First-principles data

Au$_{4}$ZnSn (space group #10) by r²SCAN => ε$_{2}$^inter(0.5 eV) 80, ε$_{2}$^inter(0.75 eV) 64, ε$_{2}$^inter(1 eV) 51, ε$_{2}$^inter(1.25 eV) 39, ε$_{2}$^inter(1.5 eV) 26, ε$_{2}$^inter(2 eV) 14